Calculated properties

Formula & Theory & Remark & Result \\
\hline
C(100) (Fd$\bar{3}$m)/GeAsSe(001) (Pnna) interface & r2SCAN+rVV10 with HSE06 band edges & - & valence band offset of C with respect to GeAsSe 0.44 eV; conduction band offset of C with respect to GeAsSe 3.47 eV \\
P3221 SiO2(01-11) on Fm-3m Mg2Sn(110) & r2SCAN+rVV10 with HSE06 band edges & - & valence band offset of SiO$_2$ with respect to Mg$_2$Sn -5.54 eV; conduction band offset of SiO$_2$ with respect to Mg$_2$Sn 2.28 eV \\
CdS(10$\bar{1}$0) (P6$_3$mc)/CrI$_3$(0001) (R$\bar{3}$) interface & r2SCAN+rVV10 with HSE06 band edges & - & valence band offset of CdS with respect to CrI$_3$ -0.39 eV; conduction band offset of CdS with respect to CrI$_3$ 0.32 eV \\
ZnSe(100) (F$\bar{4}$3m)/LaN(100) (Fm$\bar{3}$m) interface & r2SCAN+rVV10 with HSE06 band edges & - & valence band offset of ZnSe with respect to LaN -0.43 eV; conduction band offset of ZnSe with respect to LaN 1.27 eV \\
NdGaO$_3$(100) (Pnma)/Si(110) (Fd$\bar{3}$m) interface & r2SCAN+rVV10 with HSE06 band edges & 4f levels left out & valence band offset of NdGaO$_3$ with respect to Si -4.28 eV; conduction band offset of NdGaO$_3$ with respect to Si 0.280 eV \\
ScNbO$_4$(110) (P2/c)/InAs(110) (F$\bar{4}$3m) interface & r2SCAN+rVV10 with HSE06 band edges & - & valence band offset of ScNbO$_4$ with respect to InAs -3.45 eV; conduction band offset of ScNbO$_4$ with respect to InAs 1.39 eV \\
P-62m SrAs(10-10) on R-3m B6P(10-11) & r2SCAN+rVV10 with HSE06 band edges & - & valence band offset of SrAs with respect to B$_6$P 1.34 eV; conduction band offset of SrAs with respect to B$_6$P -1.29 eV \\
MgAl$_2$O$_4$(110) (Fd$\bar{3}$m)/RbGeI$_3$(110) (Pm$\bar{3}$m) interface & r2SCAN+rVV10 with HSE06 band edges & - & valence band offset of MgAl$_2$O$_4$ with respect to RbGeI$_3$ -5.33 eV; conduction band offset of MgAl$_2$O$_4$ with respect to RbGeI$_3$ 1.58 eV \\
Bi$_2$O$_2$Se(103) (I4/mmm)/AlP(110) (F$\bar{4}$3m) interface & r2SCAN+rVV10 with HSE06 band edges & - & valence band offset of Bi$_2$O$_2$Se with respect to AlP 0.120 eV; conduction band offset of Bi$_2$O$_2$Se with respect to AlP -1.20 eV \\
Bi$_2$Se$_3$O$_{10}$(100) (C2/c)/MoO$_3$(100) (Pnma) interface & r2SCAN+rVV10 with HSE06 band edges & - & valence band offset of Bi$_2$Se$_3$O$_{10}$ with respect to MoO$_3$ 0.273 eV; conduction band offset of Bi$_2$Se$_3$O$_{10}$ with respect to MoO$_3$ 1.76 eV \\
Fm-3m KCl(110) on Ibam Na3AgO2(110) & r2SCAN+rVV10 with HSE06 band edges & - & valence band offset of KCl with respect to Na$_3$AgO$_2$ -3.95 eV; conduction band offset of KCl with respect to Na$_3$AgO$_2$ 0.349 eV \\
BaO(100) (Fm$\bar{3}$m)/Ca$_4$Al$_6$O$_{13}$(100) (I$\bar{4}$3m) interface & r2SCAN+rVV10 with HSE06 band edges & - & valence band offset of BaO with respect to Ca$_4$Al$_6$O$_{13}$ 1.69 eV; conduction band offset of BaO with respect to Ca$_4$Al$_6$O$_{13}$ -0.684 eV \\
Pn-3m Cu2O(110) on F-43m ZnS(110) & r2SCAN+rVV10 with HSE06 band edges & - & valence band offset of Cu$_2$O with respect to ZnS 1.50 eV; conduction band offset of Cu$_2$O with respect to ZnS 0.05 eV \\
Ca$_3$Ti$_2$O$_7$(100) (Cmc2$_1$)/GaN(11$\bar{2}$0) (P6$_3$mc) interface & r2SCAN+rVV10 with HSE06 band edges & - & valence band offset of Ca$_3$Ti$_2$O$_7$ with respect to GaN -2.22 eV; conduction band offset of Ca$_3$Ti$_2$O$_7$ with respect to GaN -1.39 eV \\
Ca$_3$GeO(110) (Imma)/Ag$_2$GeS$_3$(010) (Cmc2$_1$) interface & r2SCAN+rVV10 with HSE06 band edges & - & valence band offset of Ca$_3$GeO with respect to Ag$_2$GeS$_3$ 1.12 eV; conduction band offset of Ca$_3$GeO with respect to Ag$_2$GeS$_3$ 0.11 eV \\
F-43m BeS(110) on Pnma MoO3(100) & r2SCAN+rVV10 with HSE06 band edges & - & valence band offset of BeS with respect to MoO$_3$ 2.35 eV; conduction band offset of BeS with respect to MoO$_3$ 3.22 eV \\
AlP(110) (F$\bar{4}$3m)/Dy$_2$O$_3$(110) (Ia$\bar{3}$) interface & r2SCAN+rVV10 with HSE06 band edges & 4f levels left out & valence band offset of AlP with respect to Dy$_2$O$_3$ 2.96 eV; conduction band offset of AlP with respect to Dy$_2$O$_3$ -0.27 eV \\
SnO$_2$(100) (P4$_2$/mnm)/Na$_2$HgO$_2$(001) (I4/mmm) interface & r2SCAN+rVV10 with HSE06 band edges & - & valence band offset of SnO$_2$ with respect to Na$_2$HgO$_2$ -2.59 eV; conduction band offset of SnO$_2$ with respect to Na$_2$HgO$_2$ -2.52 eV \\
SnO$_2$(100) (P4$_2$/mnm)/LaAlO$_3$(110) (Pm$\bar{3}$m) interface & r2SCAN+rVV10 with HSE06 band edges & - & valence band offset of SnO$_2$ with respect to LaAlO$_3$ -0.0978 eV; conduction band offset of SnO$_2$ with respect to LaAlO$_3$ -2.11 eV \\
Sr$_3$Sn$_2$O$_7$(100) (Cmcm)/ZrO$_2$(001) (P4$_2$/nmc) interface & r2SCAN+rVV10 with HSE06 band edges & - & valence band offset of Sr$_3$Sn$_2$O$_7$ with respect to ZrO$_2$ 0.769 eV; conduction band offset of Sr$_3$Sn$_2$O$_7$ with respect to ZrO$_2$ -0.793 eV \\
Pnma YAlO3(100) on Cmcm NaAlF4(010) & r2SCAN+rVV10 with HSE06 band edges & - & valence band offset of YAlO$_3$ with respect to NaAlF$_4$ 3.19 eV; conduction band offset of YAlO$_3$ with respect to NaAlF$_4$ 1.26 eV \\
Mg$_3$P$_2$(100) (Ia$\bar{3}$)/InGaO$_3$(11$\bar{2}$0) (P6$_3$/mmc) interface & r2SCAN+rVV10 with HSE06 band edges & - & valence band offset of Mg$_3$P$_2$ with respect to InGaO$_3$ 2.95 eV; conduction band offset of Mg$_3$P$_2$ with respect to InGaO$_3$ 1.88 eV \\
CsPbCl$_3$(100) (Pm$\bar{3}$m)/BaTiO$_3$(100) (P4mm) interface & r2SCAN+rVV10 with HSE06 band edges & - & valence band offset of CsPbCl$_3$ with respect to BaTiO$_3$ 2.66 eV; conduction band offset of CsPbCl$_3$ with respect to BaTiO$_3$ 0.929 eV \\
R-3c TeO3(01-12) on I4/mmm Ca2ZnN2(001) & r2SCAN+rVV10 with HSE06 band edges & - & valence band offset of TeO$_3$ with respect to Ca$_2$ZnN$_2$ -2.71 eV; conduction band offset of TeO$_3$ with respect to Ca$_2$ZnN$_2$ -1.16 eV \\